Computed values

When TbBr₂Cl in C2/m is calculated with r²SCAN+rVV10 shifted to the HSE06 gap, the n(589 nm) at 40° from c is 1.83, the refractive index nb at 589 nm is 1.86 and the index of refraction at 20° to the a-axis for a wavelength of 589 nm is 1.89. We ran HSE on KAg₂InF₆ in P2₁/c and found that its calculated band gap is 3.7 eV. We ran MACE-MPA-0 (machine-learned potential) on ZrPt₇ in I4/mmm and found that its atomic volume is 16 Å^3/atom. When ZrTiSb in Pnma is calculated with r²SCAN, the modulus of the Ti atomic spin moment with SO coupling is 0.66 μB. We ran HSE06+SOC on AgInTeS₄ in Imma and found that its thermoelectric power of the undoped crystal at 600 K is -643 uV/K and its thermoelectric power of the undoped crystal at 900 K is -434 uV/K. We ran r²SCAN+rVV10 on HgCd₂Te₂Se in Cmc2₁ and found that its atomic volume is 33 Å^3/atom. We ran r²SCAN+U+rVV10 on KFeH₄P₄O₁₄ in P1̄ and found that its shear elastic modulus is 26 GPa and its Young's modulus (Y) is 63 GPa. When CuAu₃Ag₂In₄Sn₂ in Pmm2 is calculated with vdW-DF-C09 (remark: doubtful: it includes the strain energy of another functional's geometry), the ΔEf is 0.0 eV atom⁻¹. We ran r²SCAN on La₃YNi₄ in Pmm2 and found that its real dielectric function ε1(633 nm) is -0.19 and its imaginary part of the dielectric constant at a wavelength of 633 nm is 21. We ran r²SCAN on Rb₂CuAuH₆ in I4/mmm and found that its average Bader volume per Rb atom is 26.2 Å3, its average Bader volume per Cu atom is 19.1 Å3, its average Bader volume per Au atom is 26.0 Å3 and its average Bader volume per H atom is 8.9 Å3. When LiLa2Ir4Ge3 in P-4m2 is calculated with r²SCAN, intrinsic part, bands filled at 300 K, the r2SCAN spin Hall conductivity with spin polarization parallel to the spin current is 146 ħ/e S/cm and the spin Hall conductivity (r2SCAN) is 247 ħ/e S/cm. When p-type transport in BaSrGe in Pnma is calculated with HSE06+SOC, the Seebeck coefficient S at room temperature and doping concentration 1e+18 cm⁻³ is 393 uV/K, the Seebeck coefficient S at room temperature and doping concentration 1e+19 cm⁻³ is 204 uV/K and the Seebeck coefficient S at room temperature and doping concentration 1e+20 cm⁻³ is 65 uV/K. When V₈MoWAl₂ in I4/mmm is calculated with vdW-DF3-opt1, the calculated band gap is 0.0 eV. We ran MACE-MPA-0 (machine-learned potential) on Au₂PdCuIn₂ in C2 (remark: without LO-TO splitting) and found that its ω_max(Γ) is 205 cm^-1. We ran r²SCAN on ScTiW2C3 in Cm and found that its magnitude of CQ(Ti) is 11.9 MHz and its highest pure quadrupole resonance frequency of titanium is 2.55 MHz. We ran r²SCAN+rVV10 on NbAs (001) on a Fe (110) substrate and found that its shortest distance across the interface is 2.56 Å.